Simulation summary

hexagonal AsIrTh [P63mc]
functional: PBE
total magnetic moment per formula unit: 0.00 μB

K3TaO4 [Pnma]
functional: r2SCAN+rVV10
magnetic moment: 0.00 μB per formula unit

NaCaSb [P-62m]
functional: vdW-DF3-opt2
net moment per formula unit: 0.00 μB

tetragonal NiO4Sr2 [I4/mmm]
functional: r2SCAN+U
net moment per formula unit: 0.00 μB

HgZn2Te2I2 [P-4m2]
functional: r2SCAN+rVV10
magnetic moment: 0.00 μB/formula unit

WCo5 [Cmmm]
functional: r²SCAN
remark: another spin order may be lower
total spin moment per formula unit: 6.04 μB

Fe3Ni3Sb2As [P-6]
functional: MS0
remark: not the ground state
magnetic moment per formula unit: 7.17 μB

NaCeSnCl6 [P-31c]
functional: r2SCAN+U
magnetic moment: 1.00 μB/formula unit

cubic GaReRuTi [F-43m]
functional: r²SCAN
total magnetic moment: 0.00 μB/formula unit

orthorhombic chromium ditelluride (CrTe2) [Pnnm]
functional: r²SCAN
remark: not the ground state
magnetic moment: 0.00 μB per formula unit

monoclinic Cd7Hg8O16Pt [P21/c]
functional: HSE06
magnetic moment: 0.00 μB/formula unit

rhombohedral AsBeNaO4 [R-3m]
functional: r2SCAN+rVV10
total spin moment: 0.00 μB/formula unit